Computed values

hexagonal yttrium sulfofluoride (space group P6₃mc) by SCAN+rVV10 → volume of the unit cell 114.2 Å³, number of formula units Z 2, volume per atom 19.03 Å³
orthorhombic tridymite (SiO2) (space group C2221) by DFT-PBEsol → volume of the unit cell 369.2 Å³, number of atoms in the cell 24
orthorhombic Ag2 Au7 Ga2 (space group Immm) by DFT (r2SCAN) → volume of the unit cell (Z = 2) 389.0 Å³
rhombohedral Al3 As5 Ga1 In1 (space group R3m) by PET-MAD-S 1.6 (machine-learned potential) → volume of the unit cell (hexagonal axes, 30 atoms) 718.8 Å³, volume per atom 23.96 Å³